Computed values

At the r²SCAN level, Sr2Ag3ZnGe4 in P-4m2 shows a reflectance (λ = 450 nm) of 44 %, a reflectance (λ = 550 nm) of 36 %, a reflectance (λ = 633 nm) of 49 % and a reflectance (λ = 650 nm) of 52 %.
At the HSE06 fit to orders, Monte Carlo level, rutile-type PdF2 in P42/mnm (remark: classical, and 424 K with the quantum factor) shows a Néel temperature T_N from a fit to HSE06 energies of magnetic orderings of 212 K. As measured, it has a Néel temperature of 217 K (rutile).
According to HSE06, Sr2NCl (strontium nitride chloride) in Fd-3m has a calculated direct gap E_g,dir of 2.354 eV.
At the HSE06 level, Zn2Be11S12 in I-4m2 shows a calculated E_g^dir of 1.74 eV.